Within r2SCAN meta-GGA, BaAlGaPo4 in No. 23 is found to have a mean distance from Ga to its 4 nearest neighbours of 2.747 Å.